First-principles data

| Compound | Space group | System | Functional | Work function Φ [eV] |
|---|---|---|---|---|
| Ti<sub>2</sub>Pd<sub>5</sub> | C2/c, monoclinic | (101) surface | r2SCAN | 4.07 |
| LiTiO<sub>2</sub> | Fd-3m, cubic | (100) surface | r2SCAN | 2.30 |